CdCuAgSiTe4 in I-4, #82
functional: OFR2
unit-cell volume: 463.0 Å³
number of atoms in the cell: 16